Calculated properties

| crystal | symmetry | functional | result |
|---|---|---|---|
| Sr₈TeSe₅ | C2/m, monoclinic | r2SCAN meta-GGA | cell volume V 1006 Å³; number of formula units Z 2 |
| BiNa₂SbO₄ | C2, monoclinic | MACE-MPA-0 (machine-learned potential) | cell volume V 257.6 Å³; number of atoms in the cell 16 |